## LaCuRuGe2 (space group #22)
BEEF-vdW results
density of states within about 0.4 eV of the Fermi energy: 0.812 states/eV per atom

## Ca3Cu2O4I2 (space group #139)
r²SCAN+rVV10 results
hole effective mass mh* in the (001) plane: 0.36 mₑ